hafnium pyrovanadate [Pa-3, #205], aluminum replacing hafnium by r2SCAN with HSE06 band edges (remark: further charges may be stable) → acceptor ionization energy (-1/0) 1.11 eV, (-1/0) thermodynamic transition level below the conduction band edge 3.03 eV
nickel monoboride [Cmcm, #63] by DFT (r2SCAN) → resistivity temperature coefficient α at 300 K 0.44 % per K, ρ(77 K) 0.84 uOhm cm, electrical resistivity ρ at 300 K of a 8 nm wire oriented along the most favourable of the three axes 21 uOhm cm, current-weighted MFP at 300 K 12 nm, Drude relaxation time at 300 K 19 fs, electronic heat conductivity λe at 300 K by the Wiedemann–Franz–Lorenz law 75 W/(m K)
Pr3RuI3 [P21/m, #11] by r2SCAN+rVV10 → shear modulus μ 15.8 GPa, modulus of elasticity in tension 39.6 GPa, Poisson's ratio (μ) 0.25, mass density 6.10 g cm⁻³, B 26.3 GPa, Ranganathan–Ostoja-Starzewski anisotropy index 0.36
Ta2S8I [I422, #97] by r2SCAN+rVV10 → distance between nearest sulfur atoms 2.13 Å, shortest Ta–S distance 2.46 Å, shortest S–I distance 3.20 Å
SrCdAsH [P63mc, #186], temperature: 300 K by DFT (r2SCAN) → frequency below which phonons contribute 50% of κL in 100 nm grains 59 cm-1, frequency below which phonons contribute 90% of κL in 100 nm grains 111 cm-1
cubic AlAs(110) deposited on orthorhombic Ag2O3(110) by r2SCAN+rVV10 → interface separation energy 4.95 J/m², minimum distance across the interface d_min 1.69 Å, interface dipole -1.48 eV
Ba2NiRhSi2 [P-4m2] by r2SCAN+rVV10 → Fermi-level DOS projected onto Ba 5d orbitals (per eV per Ba atom) 0.49, Fermi-level DOS projected onto Ni 3d orbitals (per eV per Ni atom) 0.48, Fermi-level DOS projected onto Rh 4d orbitals (per eV per Rh atom) 0.44, Fermi-level DOS projected onto Si 3p orbitals (per eV per Si atom) 0.30
HfVAs [Pnma, #62] by DFT (r2SCAN) → plasma frequency 1.84 eV, square root of the mean-square Fermi velocity 2.38 ×10⁵ m/s, ρ·λ 36.7 ×10⁻¹⁶ Ω m², smallest principal plasma frequency 1.69 eV, highest plasma frequency ωp in any direction 1.95 eV, resistivity–mean free path product along the best axis 33.1 ×10⁻¹⁶ Ω m²
Sr4Au5Ge3 [Cm, #8] by DFT (r2SCAN) → second-order elastic constant C44 30.1 GPa, second-order elastic constant C55 23.5 GPa, second-order elastic constant C66 29.2 GPa, second-order elastic constant C15 -15.1 GPa, second-order elastic constant C25 -14.5 GPa, second-order elastic constant C35 -20.9 GPa
BaHf0.5Ti0.5O3/PbHfO3 (substrate: BaHf0.5Ti0.5O3(001)) by a dielectric-dependent hybrid with spin–orbit coupling (remark: this method failed a lab check: barrier for electrons) → Ec(PbHfO3) - Ec(BaHf0.5Ti0.5O3) 0.140 eV
NaAlTe2 [I-42d, #122] by PET-OMat-S (machine-learned potential) (remark: doubtful: it relaxed to a cell whose proportions differ from the given one's by over 8%) → C44 12.50 GPa, Poisson's ratio (Voigt–Reuss–Hill average) 0.343, polycrystalline longitudinal elastic wave velocity vl 2.980 km s⁻¹, shear sound speed (polycrystalline) 1.458 km s⁻¹, elastic Debye temperature θD 149.1 K
Ga2GeSe [P-4m2, #115] by G0W0 with spin-orbit coupling → computed energy band gap 0.9 eV